Computed values

We ran HSE06 on an iron-for-aluminum substitution (FeAl) in alpha-Al2O3 and found that its transition level above valence band (-1/-2) is 7.59 eV and its transition level below conduction band (-1/-2) is 0.50 eV.